Calculated properties

Formula; Symmetry; Functional; Remark; Result
Sr2CaRuO6; I4/m; rev-vdW-DF2; other calculations of this phase find no net moment; net magnetic moment 2.00 μB per formula unit
antimony selenoiodide; P3m1; r2SCAN+rVV10; -; total magnetic moment 0.00 μB/formula unit
CaNi4O6; Cmcm; r²SCAN; -; total magnetic moment per formula unit 0.00 μB
Rb3MnO4; P21/m; r2SCAN+U; the magnetic order is undecided; magnetic moment 2.0 μB/formula unit
MgW4O12; P-42m; r2SCAN+U; -; net moment per formula unit 0.00 μB
C15 LaNi2; Fd-3m; r²SCAN; -; total moment μ_tot 0.00 μB per formula unit
TiVSi; Pnma; GGA-PBE; -; magnetic moment 0.00 μB/formula unit
erbium monosilicide; Pnma; r²SCAN; 4f moments left out; magnetic moment 0.00 μB/formula unit
BaCrS2; P4/nmm; r2SCAN+rVV10; -; total magnetic moment per formula unit 0.00 μB
CoPtCu; P3m1; GGA-PBE; another spin order may be lower; net moment per formula unit 1.88 μB
Sc2Hf3B2C4; Cmcm; r²SCAN; -; total magnetic moment 0.00 μB per formula unit
NiRuF6; R-3; r2SCAN+U; -; total spin moment 0.00 μB/formula unit